Simulation summary

| formula | symmetry | theory | remark | result |
|---|---|---|---|---|
| tetragonal ThURh2Pt2 | P4/nmm | r²SCAN | - | largest atomic moment 1.41 μB; magnetisation 0.00 T; size of the spin polarisation at Fermi level 0.0 %; lead of parallel spins over the best other order -41 meV per magnetic atom |
| Li2VN2 | Ibam | r²SCAN | - | largest atomic moment 0.68 μB; magnetisation 0.00 T; lead of parallel spins over the best other order -8 meV per magnetic atom |
| Na2Mn(SO4)F2 | P-1 | r²SCAN | - | largest atomic moment 4.17 μB; magnetisation 0.00 T; lead of parallel spins over the best other order -2 meV per magnetic atom |
| TaNi8 | I4/mmm | r²SCAN | - | largest atomic moment 0.45 μB; magnetisation 0.29 T; size of the spin polarisation at Fermi level 68 %; lead of parallel spins over the best other order 12 meV per magnetic atom |
| orthorhombic KUF4 | Pnma | r²SCAN | the magnetic order is undecided | largest atomic moment 2.48 μB; magnetisation 0.00 T; lead of parallel spins over the best other order -1 meV per magnetic atom |
| orthorhombic ScCmO3 | Pnma | r²SCAN | - | largest atomic moment 6.35 μB; magnetisation 0.00 T; lead of parallel spins over the best other order -12 meV per magnetic atom |
| tetragonal K2UTcO6 | P4/mbm | r²SCAN | - | largest atomic moment 1.33 μB; magnetisation 0.03 T; size of the spin polarisation at Fermi level 75 %; lead of parallel spins over the best other order -296 meV per magnetic atom |
| orthorhombic MoFeP | Pnma | r²SCAN | - | largest atomic moment 0.44 μB; magnetisation 0.00 T; size of the spin polarisation at Fermi level 0.0 %; lead of parallel spins over the best other order -4 meV per magnetic atom |
| trigonal EuYO3 | P3m1 | r²SCAN | the magnetic order is undecided | largest atomic moment 5.95 μB; magnetisation 1.00 T; lead of parallel spins over the best other order 1 meV per magnetic atom |
| tetragonal Ce2Ti2Sn2N | I4/mmm | GGA-PBE | - | largest atomic moment 0.76 μB; magnetisation 0.21 T; size of the spin polarisation at Fermi level 49 %; lead of parallel spins over the best other order 3 meV per magnetic atom |
| tetragonal Cs2BeMn2S4 | P4_2/nnm | r²SCAN+rVV10 | - | largest atomic moment 4.04 μB; magnetisation 0.00 T; lead of parallel spins over the best other order -143 meV per magnetic atom |
| tetragonal Gd2CuO4 (gadolinium cuprate) | I4/mmm | r²SCAN | - | largest atomic moment 6.85 μB; magnetisation 0.00 T; lead of parallel spins over the best other order -27 meV per magnetic atom |